LaCu3Ge in Cmcm; r2SCAN meta-GGA; lightness in the CIE L*a*b* color space 77; color coordinate a* 7; CIE b* 9; C*_ab 12
Ir3Rh3Ti2 in Pmmm; r2SCAN meta-GGA; lightness in the CIE L*a*b* color space 84; color coordinate a* -1; CIE b* -2; C*_ab 2
Cu3BaTe3 in P63/m; r²SCAN+rVV10; lightness in the CIE L*a*b* color space 56; color coordinate a* -4; CIE b* -10; C*_ab 11
IrNiSe4 in C2/m; r²SCAN+rVV10; lightness in the CIE L*a*b* color space 74; color coordinate a* 3; CIE b* 5; C*_ab 6
YTiRuSi2 in I-4m2; r2SCAN meta-GGA; lightness in the CIE L*a*b* color space 77; color coordinate a* 0.00; CIE b* 4; C*_ab 4
La5CaP6 in C2/m; r²SCAN+rVV10; lightness in the CIE L*a*b* color space 59; color coordinate a* 1; CIE b* 1; C*_ab 1
Pt5GaAl2 in Pbam; r2SCAN meta-GGA; lightness in the CIE L*a*b* color space 82; color coordinate a* -1; CIE b* 5; C*_ab 5
DyPd2Si2 in I4/mmm; r2SCAN meta-GGA; lightness in the CIE L*a*b* color space 77; color coordinate a* 3; CIE b* 12; C*_ab 12
HfNbIr6 in P4/mmm; r2SCAN meta-GGA; lightness in the CIE L*a*b* color space 80; color coordinate a* -2; CIE b* -4; C*_ab 5
SrMg3In2 in C2/m; r2SCAN meta-GGA; lightness in the CIE L*a*b* color space 83; color coordinate a* 1; CIE b* -3; C*_ab 4
LaCaSeS in R3m; r²SCAN+rVV10; lightness in the CIE L*a*b* color space 43; color coordinate a* -1; CIE b* 7; C*_ab 7
In2Pt9Ta in P4/mmm; r2SCAN meta-GGA; lightness in the CIE L*a*b* color space 84; color coordinate a* -4; CIE b* 2; C*_ab 4
Mg3CaSr3 in Cmmm; r2SCAN meta-GGA; lightness in the CIE L*a*b* color space 80; color coordinate a* 5; CIE b* 5; C*_ab 7
Ag2PtCa8 in C2/m; r2SCAN meta-GGA; lightness in the CIE L*a*b* color space 84; color coordinate a* -2; CIE b* 9; C*_ab 9
SrLaPt in Pmmn; r²SCAN+rVV10; lightness in the CIE L*a*b* color space 80; color coordinate a* -7; CIE b* 22; C*_ab 23
Al3Ni2Co in P4/mmm; r2SCAN meta-GGA; lightness in the CIE L*a*b* color space 68; color coordinate a* 3; CIE b* -4; C*_ab 5
ZnAu4Mg2La in R-3m; r2SCAN meta-GGA; lightness in the CIE L*a*b* color space 84; color coordinate a* 3; CIE b* -3; C*_ab 5
Ti5Si2C3 MAX phase; r2SCAN meta-GGA; lightness in the CIE L*a*b* color space 76; color coordinate a* 0.00; CIE b* 3; C*_ab 3
Sn3Mg2Y in Cmmm; r2SCAN meta-GGA; lightness in the CIE L*a*b* color space 83; color coordinate a* 4; CIE b* 0.00; C*_ab 4
Cr3AlB4 in Pmmm; r2SCAN meta-GGA; lightness in the CIE L*a*b* color space 76; color coordinate a* -2; CIE b* 5; C*_ab 6
TiPt in Pnma; r2SCAN meta-GGA; lightness in the CIE L*a*b* color space 77; color coordinate a* 0.00; CIE b* -1; C*_ab 1
Ga2Cu3Dy in P6/mmm; r2SCAN meta-GGA; lightness in the CIE L*a*b* color space 77; color coordinate a* 0.00; CIE b* 11; C*_ab 11
Ti3ScSb2 in I4mm; r2SCAN meta-GGA; lightness in the CIE L*a*b* color space 72; color coordinate a* 4; CIE b* 4; C*_ab 6
Sn6Ir4Y in I-42m; r2SCAN meta-GGA; lightness in the CIE L*a*b* color space 72; color coordinate a* -2; CIE b* -5; C*_ab 5
NbTiZr in C2/m; r2SCAN meta-GGA; lightness in the CIE L*a*b* color space 81; color coordinate a* 0.00; CIE b* 3; C*_ab 3
SnGa3In3 in P63/m; r2SCAN meta-GGA; lightness in the CIE L*a*b* color space 97; color coordinate a* 0.00; CIE b* 0.00; C*_ab 0.00
IrCrVSi in F-43m; r2SCAN meta-GGA; lightness in the CIE L*a*b* color space 83; color coordinate a* 1; CIE b* 1; C*_ab 1
SnFe6V in P4/mmm; r2SCAN meta-GGA; lightness in the CIE L*a*b* color space 79; color coordinate a* 0.00; CIE b* -2; C*_ab 2
InMgSm in P-62m; r2SCAN meta-GGA; lightness in the CIE L*a*b* color space 82; color coordinate a* -6; CIE b* 8; C*_ab 10
PdZn2Al in P4/mmm; r2SCAN meta-GGA; lightness in the CIE L*a*b* color space 85; color coordinate a* -1; CIE b* 6; C*_ab 6
W5V6Ge in Immm; r2SCAN meta-GGA; lightness in the CIE L*a*b* color space 79; color coordinate a* 2; CIE b* 2; C*_ab 3
Ti4Te5S in C2/m; r2SCAN meta-GGA; lightness in the CIE L*a*b* color space 71; color coordinate a* 2; CIE b* 3; C*_ab 3